Computed values

Calculations on SrCa3Hf4O12 (Pm) with r²SCAN yield a calculated energy gap of 4.97 eV. Calculations on triclinic C₁₂H₄₄Cl₆N₆O₄ (P1̄, No. 2) with HSE yield a calculated energy gap of 6.73 eV. With rVV10, we obtain for trigonal SnGa₂MgO₆ (P3̄m1, No. 164) a calculated energy gap of 0.28 eV. With HSE, we obtain for SrNi(SeO4)2 (R-3) a calculated energy gap of 5.06 eV. Calculations on monoclinic SiAs₂Se₇ (P2/c, No. 13) with r²SCAN+rVV10 yield a calculated energy gap of 1.28 eV. Calculations on tetragonal AgYLaNa (P4mm, No. 99) with optPBE-vdW yield a calculated energy gap of 0.00 eV. With PBEsol+D3(BJ), we obtain for BiSbTe2Se2 (Cm) a calculated energy gap of 0.29 eV. With r²SCAN, we obtain for tetragonal Pd₂CeGe₂ (I4/mmm, No. 139) a calculated energy gap of 0.00 eV.